Simulation summary

Q: What does r2SCAN give for Sn<sub>3</sub>YLa<sub>4</sub> (space group I4/mcm)?
A: The formation energy from the elements is -0.85 eV/atom.